Simulation summary

| compound | symmetry | case | theory | remark | result |
|---|---|---|---|---|---|
| gamma-Sr$_2$GeSe$_4$ | - | Sr vacancy, on the 4b lattice site at 0.25, 0.19, 0.45 | r2SCAN+rVV10 with HSE06 band edges | further charges may be stable | unpaired electron count at charge +2 0.00; unpaired electron count at charge 0 0.00; unpaired electron count at charge -1 1; unpaired electron count at charge -2 0.00 |
| Ruddlesden–Popper Ti$_2$Sr$_3$O$_7$ | No. 139 | Sr vacancy, 4e Wyckoff site, (x, y, z) = (0, 0, 0.18) | r2SCAN with HSE06 band edges | - | unpaired electron count at charge +3 1; unpaired electron count at charge +2 0.00; unpaired electron count at charge -1 1; unpaired electron count at charge -2 0.00 |
| orthorhombic CdCu$_2$GeSe$_2$S$_2$ | No. 42 | Ni replacing Cu | r2SCAN with HSE06 band edges | - | unpaired electron count at charge +1 2; unpaired electron count at charge 0 1 |
| skutterudite CoAs$_3$ | No. 204 | As vacancy | r2SCAN with HSE06 band edges | further charges may be stable | unpaired electron count at charge -1 2 |